formula	space group	theory	result
trigonal Li2Sr3Zn2P4	P-3m1, No. 164	r2SCANh	conventional cell volume (11 atoms) 234.9 Å³
monoclinic NbPt2Pd6	C2/m, No. 12	PET-OMAD-S (machine-learned potential)	unit cell volume (18 atoms) 266.7 Å³
monoclinic Pb4SSe2Te	P2/m, No. 10	PET-OMAD-S (machine-learned potential)	unit cell volume (8 atoms) 232.5 Å³
trigonal Bi4As2O3	P-3m1, No. 164	rVV10	unit cell volume (Z = 1) 194.2 Å³
rhombohedral Sc2Sn3N4	R3m, No. 160	r2SCAN+rVV10	volume of the unit cell (hexagonal axes, 54 atoms) 797.0 Å³
covellite copper(II) sulfide	-	PBEsol	unit cell volume 197.5 Å³; number of atoms in the cell 12; volume per atom 16.46 Å³
Rb2RuCl5F	I4mm	r2SCAN+rVV10	unit-cell volume 459.2 Å³; number of formula units Z 2
tetragonal barium thioaluminate (BaAl2S4)	I422, No. 97	LDA	volume of the conventional unit cell 334.7 Å³; number of formula units Z 2; volume per atom 23.91 Å³
orthorhombic RuIrNi2Al5	Pmm2, No. 25	PET-OMat-S (machine-learned potential)	unit cell volume 143.6 Å³; number of formula units Z 1; volume per atom 15.95 Å³
La4AgAuPb4	Cm	PBEsol	unit-cell volume 571.4 Å³; number of atoms in the cell 20
cubic Sr3MgN	Pm-3m, No. 221	PET-MAD-S 1.6 (machine-learned potential)	cell volume (Z = 1) 151.9 Å³
hexagonal CdTlSb	P63/mmc, No. 194	r2SCAN+rVV10	unit cell volume 180.1 Å³; number of formula units Z 2